1. Ga3Fe2 (0001) in P-3m1, 14.6 Å slab: r2SCAN calculated band gap 0.00 eV
2. AgPdB2F8 in P-3m1: optB88-vdW calculated band gap 0.00 eV
3. NiPbRb2Cl6 in Fm-3m: HSE06 calculated band gap 3.34 eV
4. AcGaSe2 in P21/m: r2SCAN+rVV10 calculated band gap 2.04 eV
5. KTl2BS3 in P21/m: HSE06 calculated band gap 1.91 eV
6. ScRh2Ag in P4/mmm: PBEsol+DMFT calculated band gap 0.00 eV
7. Co5Mo in P-62m: r2SCAN calculated band gap 0.00 eV
8. C20H24N2O14Rb2 in P-1: r2SCAN+rVV10 calculated band gap 1.97 eV
9. SnCdPb2Te4 in R-3m: B3LYP calculated band gap 0.93 eV
10. ordered GaTe0.5S0.5 in P4/mmm, keeping the Al2TeS lattice: PBEsol calculated band gap 0.00 eV
11. Na3PdCr2Se6 in C2/m: r2SCAN calculated band gap 0.16 eV
12. CuAl0.125In0.875S2 in I-42d, random alloy: HSE06 calculated band gap 1.38 eV
13. Mn12Nb2Ti3Lu in Cm: r2SCAN calculated band gap 0.00 eV
14. UBa2Na3O6 in C2/m: HSE06 calculated band gap 3.47 eV
15. PbCaSr in Pnma, [010]–[001] shear strain: +3.6%: PBEsol calculated band gap 0.24 eV
16. La3Pd8Ga3 in C2/m: r2SCAN calculated band gap 0.00 eV
17. V4Rh4ZnIn3 in I4mm: r2SCAN calculated band gap 0.00 eV
18. Al12Tc in Im-3: r2SCAN calculated band gap 0.00 eV
19. AlCdSbS in R3m: DD-RSH-CAM with spin-orbit coupling calculated band gap 1.05 eV
20. IrKTe2 in P-3m1: WC+SOC calculated band gap 0.56 eV
21. MgAu2SiSe4 in I-42m: HSE06 calculated band gap 0.86 eV
22. CaPdAgSi2 in I-4m2, (100) surface, 10.5 Å film: LDA calculated band gap 0.00 eV
23. Au4AgIn in C2/m: r2SCAN calculated band gap 0.00 eV
24. Ni9Sc2La in P6_3/mmc: r2SCAN calculated band gap 0.00 eV